Computed values

FeB2O4 (space group R-3) was studied in r²SCAN+U, where its magnetic moment equals 0.00 μB per formula unit.
Within r2SCAN, Co3V3O8 (space group R-3m) (remark: the magnetic order is undecided) is found to have a magnetic moment of 4.00 μB per formula unit.